[DFT-r2SCAN] Ho2SiO4Se in Pbcm (remark: 4f levels left out): calculated minimum direct band gap = 3.20 eV
[r2SCAN+rVV10] Ca6Sb2PS in P2_1/c, 121Sb Mössbauer parameters: δIS (Sb, rel. to InSb) = 1.37 mm/s, eQV_zz(Sb) = 2.73 mm/s, antimony electric field gradient (Vzz) = -6.22 ×10²¹ V/m², EFG asymmetry (Sb) = 0.52
[DFT-r2SCAN] Sc-Os compound Sc11Os4 in Fm-3m: formation energy per atom = -0.4 eV atom⁻¹
[DFT-r2SCAN] Fe-Zn compound Fe4Zn5 in I4/mmm: L* value = 79, CIE a* = 0.00, color parameter b* = 6, chroma C* = 6
[r2SCAN+U] La2NiSnO6 (lanthanum nickel tin oxide) in P2_1/c: percent a-axis strain at 1% volumetric strain = 0.25, percentage b-axis strain at 1% volumetric strain = 0.42, axial strain εc (%) at a volume strain of 1% = 0.30
[r2SCAN+U] Ca2AlMoO6 (calcium aluminum molybdenum oxide) in P2_1/c (remark: without LO-TO splitting): ω_max(Γ) = 826 cm^-1
[r2SCAN+rVV10] InVO4 (indium orthovanadate) in Cmcm: modulus of elasticity in shear = 45 GPa, tensile modulus = 116 GPa
[r2SCAN+rVV10 with HSE06 band edges] CdTe (100) (F-43m) contacted by WSi2 (001) (I4/mmm) (remark: this method failed a lab check: a barrier's change between two metals on one substrate): n-type barrier height = 0.391 eV, p-type barrier height = 0.900 eV
[DFT-r2SCAN] Al4RhF15 (aluminum rhodium fluoride) in R-3: V/N = 11 Å^3/atom
[DFT-r2SCAN] Na2[B(OH)4]Cl in P4/nmm, temp. 300 K: cubic force at classical thermal amplitudes (% of harmonic) = 17
[DFT-r2SCAN] Ta6WRh in Pm-3: calculated bandgap = 0.0 eV
[HSE06 + SOC] CdSiAsP in I2_12_12_1, hole-type charge carriers: maximum PF/τ at 300 K = 19 ×10¹⁰ W/(m K² s), maximum PF/τ at 600 K = 47 ×10¹⁰ W/(m K² s), maximum PF/τ at 900 K = 66 ×10¹⁰ W/(m K² s)
[r2SCAN+rVV10] La2NF2 in P-3m1: real part of the dielectric constant at a wavelength of 633 nm = 1.0, imaginary relative permittivity (2nk) at 633 nm = 2.3
[r2SCAN+rVV10] Rb2AgHgCl6 (rubidium silver mercury chloride) in P2_1/c: rubidium electric field gradient (Vzz) = -1.77 ×10²¹ V/m², EFG asymmetry (Rb) = 0.79, unsigned quadrupole coupling constant (QCC) of Rb = 5.70 MHz, max. NQR freq. (Rb) = 3.13 MHz
[DFT-r2SCAN] Ba7TiN6 in Pbcn: first-neighbor distance r(Ti–N) = 1.95 Å, first-neighbor distance r(Ba–N) = 2.58 Å
[PBEsol+DMFT at 600 K] Sr2BiIrO6 (strontium bismuth iridium oxide) in C2/m: share of the density of states projected onto magnetic ions at the poorer gap edge in dynamical mean-field theory (0 if there is no gap or a wide band sets it) = 0.00 %
[r2SCAN+rVV10] Sb0.15Se0.54S0.31 glass (remark: a learned potential made the glass): volumetric mass density = 4.03 g/cm3
[DFT-r2SCAN] Sc6PSe2S3 in C2/m: formation energy per atom = -2.0 eV atom⁻¹
[DFT-r2SCAN] Mg8Zn3GaSe12 (magnesium zinc gallium selenide) in Cm: modulus of elasticity in shear = 19 GPa, tensile modulus = 50 GPa
[G0W0@r2SCAN] TiTcO4 (titanium technetium oxide) in I4_1md, start: r²SCAN: CBM spin splitting (G0W0, r²SCAN starting point) = 0.00 eV, VBM spin splitting from G0W0 with an r2SCAN starting point = 0.00 eV
[DFT-HSE06] AuIn3O6 (gold indium oxide) in P-1: calculated minimum direct band gap = 2.94 eV, calculated fundamental gap including spin–orbit effects = 2.57 eV, calculated direct band gap with SOC = 2.93 eV
[DFT-r2SCAN] Ce3B2N4 in Immm: mean interband ε″ (800–2500 nm) = 19
[r2SCAN+rVV10] Y2MoO6 (110) (C2/c) with a NbN (10-11) (P-6m2) overlayer (remark: this method failed a lab check: work of separation): interfacial work of separation = 2.76 J/m^2
[DFT-r2SCAN] Ba-Rh-Sn compound BaRhSn in P2_1/c: calculated bandgap = 0.0 eV
[HSE06+D3(BJ)] HgGaBr4 (mercury gallium bromide) in P-1, at 6 GPa: calculated bandgap = 3.3 eV
[DFT-r2SCAN] Sc-Ti-Cu compound Sc5TiCu6 in Immm: formation energy per atom = -0.2 eV atom⁻¹
[DFT-r2SCAN] Mg3(BO3)(OH)3 in P6_3/m: splitting of the top two valence bands = 0.00 eV
[DFT-r2SCAN] SrPaNbO6 (strontium protactinium niobium oxide) in P-31c: average electron effective mass = 11.00 m0
[DFT (LDA)] PbCdSe2 (lead cadmium selenide) in P3m1, at 6 GPa: hole effective mass (harmonic mean over directions) = 0.708 m0
[DFT-r2SCAN] TiSiC2 in P-4m2 (remark: without LO-TO splitting): ω_max(Γ) = 774 cm^-1
[r2SCAN+U] LiCuO2 (lithium copper oxide) in I4_1/amd: modulus of elasticity in shear = 59 GPa, tensile modulus = 146 GPa
[r2SCAN+rVV10] Fr3TlO2 (francium thallium oxide) in P2_1/m: energy above hull (E_hull) = 0.0 meV atom⁻¹, crystal density = 7.56 g/cm3, formation energy per atom including spin-orbit coupling = -1.135 eV atom⁻¹